According to HSE, the rubidium magnesium silver telluride RbMgAgTe₂ in No. 119 has a conventional cell volume (10 atoms) of 325.8 Å³. At the revPBE level, ilmenite-type LiNbO₃ in No. 148 shows a conventional cell volume (hexagonal axes) of 355.9 Å³, a number of atoms in the cell of 30 and a volume per atom of 11.86 Å³. According to HSE, Y₂NBi in No. 129 has a conventional cell volume of 185.9 Å³ and a number of formula units Z of 2. According to GGA-PBEsol, the iridium silicide IrSi in No. 194 has a conventional cell volume (Z = 2) of 59.54 Å³ and a volume per atom of 14.89 Å³. At the PET-OMAD-S (machine-learned potential) level, RhAuPb4 in I422 shows a conventional cell volume of 280.5 Å³, a number of formula units Z of 2 and a volume per atom of 23.38 Å³. At the HSE level, the scandium vanadium oxide Sc₂V₅O₈ in No. 71 shows a conventional cell volume (30 atoms) of 320.4 Å³. According to vdW-DF-cx, the strontium carbide SrC₂ in No. 136 has a conventional cell volume (Z = 2) of 121.9 Å³. According to r2SCAN+D3, CdI2-type FeI₂ (remark: D3 may have made this false) has a conventional cell volume (Z = 1) of 94.92 Å³. At the GGA-PBEsol level, Mg₄ZnS₂Se₃ in No. 44 shows a conventional cell volume (20 atoms) of 477.7 Å³. According to r²SCAN, CsRbNa₂ZrTiO₆ in No. 38 has a conventional cell volume (24 atoms) of 392.1 Å³ and a volume per atom of 16.34 Å³. At the r²SCAN level, KBaAg₅Al₅ intermetallic in No. 38 shows a conventional cell volume of 529.9 Å³, a number of formula units Z of 2 and a volume per atom of 22.08 Å³. According to HSE, W2Mo2GeSi7 in P4mm has a conventional cell volume of 161.9 Å³ and a number of formula units Z of 1. According to r2SCAN+rVV10, the copper tin arsenide CuSn₂As₃ in No. 9 has a conventional cell volume of 605.5 Å³ and a number of atoms in the cell of 24. At the HISS level, BaCa₃Ag₂ intermetallic in No. 99 shows a conventional cell volume of 213.1 Å³ and a number of formula units Z of 1. At the PW91 level, the lead titanium hafnium oxide Pb₂TiHfO₆ in No. 38 shows a conventional cell volume (20 atoms) of 275.6 Å³. At the HSE level, K₂WO₂F₄ in No. 12 shows a conventional cell volume (Z = 2) of 285.4 Å³.